We ran r2SCAN on ErCoSi2 in Cmcm and found that its superconducting transition temperature for μ* = 0.10 without 4f moments is 1.8 K and its superconducting transition temperature for μ* = 0.16 without 4f moments is 0.47 K. When dysprosium rhodium silicide (DyRh₂Si₂) in I4/mmm is calculated with r2SCAN, the superconducting transition temperature for μ* = 0.10 without 4f moments is 0.28 K and the superconducting transition temperature for μ* = 0.16 without 4f moments is 0.00 K. When HoB₂C₂ in P4/mbm is calculated with r2SCAN, the superconducting transition temperature for μ* = 0.10 without 4f moments is 4.6 K and the superconducting transition temperature for μ* = 0.16 without 4f moments is 1.4 K.